revPBE+D3 predicts that BaSm2ZnO5 [Pnma] has a volume of the unit cell (36 atoms) of 527.4 Å³ and a volume per atom of 14.65 Å³.
r²SCAN+rVV10 predicts that K2LaBiS4 [P2/m] has a volume of the unit cell of 221.8 Å³ and a number of formula units Z of 1.
PBEsol+D3(BJ) predicts that Cs4Au2BiSb [Amm2] has a volume of the unit cell (Z = 2) of 601.1 Å³.
EAM (force field) predicts that Cu has a volume of the unit cell (4 atoms) of 47.24 Å³.
r2SCAN meta-GGA gives Ti2Mo [I4/mmm] a volume of the unit cell of 98.64 Å³, a number of formula units Z of 2 and a volume per atom of 16.44 Å³.
PET-MAD-S 1.6 (machine-learned potential) predicts that Sc3Al2N5 [I-4m2] has a volume of the unit cell of 254.3 Å³ and a number of formula units Z of 2.
SevenNet-0 (machine-learned potential) gives cubic BaFeO3 [Pm-3m] a volume of the unit cell of 65.68 Å³ and a number of formula units Z of 1.
r²SCAN+rVV10 predicts that 3R-WS2 [R3m] has a volume of the unit cell (hexagonal axes) of 163.1 Å³, a number of formula units Z of 3 and a volume per atom of 18.12 Å³.